DFT results

Crystal  Symmetry  Functional  Result
Al5As3O3  Pmm2  LC-ωPBE  volume of the unit cell (11 atoms) 206.7 Å³
NiNaH3  Pm-3m, cubic  r²SCAN  conventional cell volume (Z = 1) 38.00 Å³
Ba6SrO12  Cm, monoclinic  r²SCAN  unit cell volume 656.6 Å³; number of atoms in the cell 38
FeO2H  Pca2_1, orthorhombic  r²SCAN+U  volume of the unit cell 127.2 Å³; number of atoms in the cell 16
Cu4Ba3As4  Immm, orthorhombic  r²SCAN  volume of the conventional unit cell (Z = 2) 484.7 Å³
ZrGeSi2O8  C2/m, monoclinic  PET-OMAD-S (machine-learned potential)  unit cell volume (24 atoms) 225.8 Å³
Ag2Se2S  C2/m  PET-OMat-S (machine-learned potential)  unit cell volume 484.9 Å³; number of formula units Z 4
V2YF11  I4/mcm, tetragonal  PBE+U  unit cell volume (Z = 4) 769.4 Å³; volume per atom 13.74 Å³
InCs3Br6  Fm-3m, cubic  LDA  conventional cell volume (40 atoms) 1618 Å³
PtTiSe2Te2  P3m1, trigonal  r²SCAN+D3(BJ)  unit cell volume 147.5 Å³; number of formula units Z 1
ordered Cd0.125Hg0.375Zn0.5Se  R3m, rhombohedral  PBE  unit cell volume (hexagonal axes, 48 atoms) 1289 Å³
Ti2Sb  I4/mmm, tetragonal  r²SCAN  unit-cell volume 109.4 Å³; number of formula units Z 2; volume per atom 18.23 Å³